Calculated properties

r2SCAN with HSE06 band edges gives a La substitutional on Zr (La_{Zr}) in ferroelectric orthorhombic ZrO2 (at the chemical potential limit most favorable to the defect) a midgap formation energy of 0.77 eV.
GGA-PBEsol predicts that As3 Ga1 P2 Sb4 (Imm2) has a ΔH_f of 0.23 eV/atom.
HSE predicts that Cu3 Pt2 (R-3m) has a lowest Γ-point phonon frequency excluding acoustic modes (imaginary reported as negative) of 42.94 cm⁻¹.
r²SCAN predicts that B-type Gd2Si2O7 (600 K) has a cubic anharmonic force as a percentage of the harmonic force at classical thermal displacements of 19, a percentage of the inverse lifetime of heat-carrying phonons due to four-phonon collisions of 20 and a coherences' conductivity κ_C as a percentage of total lattice thermal conductivity of 52.
r²SCAN predicts that Al4 S7 Sn1 (Pc) has a Pugh ratio (K/G) of 1.71, a longitudinal wave speed c_L of 4.80 km/s, a S-wave velocity V_S of 2.75 km/s, a mean sound velocity v_m of 3.06 km/s, a Debye temperature θ_D of 318 K and a minimum phonon thermal conductivity of 0.70 W/(m K).
r²SCAN gives C3 N4 O1 Zr8 (R-3m) a visible transmittance T_vis at a film thickness of 10 nm of 64 %, a spectral width of the indefinite-permittivity range of 0.00 eV and a ⟨ε_2^inter⟩ (800–2500 nm) of 32.
r²SCAN gives Al7 In1 La8 O24 (Pm-3m) a shear modulus μ of 130 GPa, a Young's modulus (Y) of 321 GPa, a Poisson's ratio ν of 0.24, a theoretical density of 6.64 g cm⁻³, a K of 204 GPa and a universal anisotropy factor A_U of 0.06.
r2SCAN+rVV10 with HSE06 band edges predicts that the tetragonal CuGaS2(110)/trigonal CaMg2As2(0001) heterojunction has a VBM of CuGaS2 relative to CaMg2As2 of -0.23 eV and a CBM of CuGaS2 relative to CaMg2As2 of 0.11 eV.